Calculated properties

Within r²SCAN, SnGe [I-4m2, tetragonal] is found to have a unit-cell volume of 92.43 Å³ and a number of formula units Z of 2.

ordered Na1.75Li0.25O [P-43m, cubic] was studied in LDA, where its volume of the unit cell equals 151.3 Å³ and its number of atoms in the cell equals 12.

SiGeN2O [Cc] was studied in PET-MAD-S 1.6+D3(BJ) (machine-learned potential), where its volume of the conventional unit cell equals 252.7 Å³ and its number of atoms in the cell equals 20.

Ba2PdCu [R3m, rhombohedral] was studied in MACE-MPA-0 (machine-learned potential), where its unit-cell volume (hexagonal axes, Z = 3) equals 465.3 Å³.

Au2GeSe3 [Cc, monoclinic] was studied in HISS, where its volume of the conventional unit cell (24 atoms) equals 621.2 Å³.

Within r2SCAN+U, Cs3Rb3NiF8 [R-3m, rhombohedral] is found to have a unit cell volume (hexagonal axes, 45 atoms) of 1068 Å³ and a volume per atom of 23.73 Å³.

Within r²SCAN, NdNbO4 [P2_1/c, monoclinic] is found to have a unit-cell volume of 319.4 Å³ and a number of formula units Z of 4.

CSi3 [P2/m, monoclinic] was studied in HSE, where its unit-cell volume (8 atoms) equals 119.2 Å³.

Within r2SCAN+rVV10, AlAsI4Br2 [P-1, triclinic] is found to have a unit cell volume (16 atoms) of 587.4 Å³.

Within GGA-PBE, CrGeSeTe [R3m, rhombohedral] is found to have a volume of the unit cell (hexagonal axes) of 278.2 Å³ and a number of formula units Z of 3.

Within r2SCAN+rVV10, Hf6CO2 [P-31m, trigonal] is found to have a unit-cell volume (9 atoms) of 138.8 Å³.

RuGa3 [P4_2/mnm, tetragonal] was studied in PET-OMat-S (machine-learned potential), where its unit cell volume equals 290.5 Å³ and its number of atoms in the cell equals 16.

Rb2AgNbO4 [I-4, tetragonal] was studied in GGA-PBEsol, where its cell volume V (16 atoms) equals 304.6 Å³ and its volume per atom equals 19.03 Å³.

Within r2SCAN+D3(BJ), Cd6HfO8 [Fm-3m, cubic] is found to have a unit cell volume of 817.9 Å³ and a number of formula units Z of 4.

Fe2B [I4/mcm, tetragonal] was studied in r²SCAN (remark: doubtful), where its unit cell volume (Z = 4) equals 109.8 Å³.

Within r2SCAN+rVV10, NaTl5Sr9O12 [P31m, trigonal] is found to have a volume of the unit cell of 504.6 Å³, a number of atoms in the cell of 27 and a volume per atom of 18.69 Å³.

Within r2SCAN+rVV10, Li2CaGe2 [R-3m, rhombohedral] is found to have a volume of the unit cell (hexagonal axes, Z = 3) of 298.8 Å³.

Within GGA-PBE, Ag2TaNbO6 [R3, rhombohedral] is found to have a unit-cell volume (hexagonal axes) of 421.0 Å³, a number of formula units Z of 3 and a volume per atom of 14.03 Å³.

C2H5Cl [P2_1/c, monoclinic] was studied in r2SCAN+rVV10, where its volume of the conventional unit cell (32 atoms) equals 319.7 Å³.

TlLaI [R-3m, rhombohedral] was studied in r2SCAN+rVV10, where its conventional cell volume (hexagonal axes) equals 665.8 Å³ and its number of formula units Z equals 6.

Within MACE-MPA-0 (machine-learned potential), BaCaZr2O6 [I-42m] is found to have a unit cell volume (20 atoms) of 289.4 Å³ and a volume per atom of 14.47 Å³.

Within MACE-MPA-0 (machine-learned potential), HfV2CN2 [I4mm] is found to have a unit-cell volume (Z = 2) of 121.7 Å³.

Within LDA, ZrAuGa [F-43m] is found to have a volume of the unit cell (12 atoms) of 235.5 Å³.

Within r2SCAN+U+rVV10, Li2MnF4 [C2/c, monoclinic] is found to have a cell volume V (28 atoms) of 297.9 Å³ and a volume per atom of 10.64 Å³.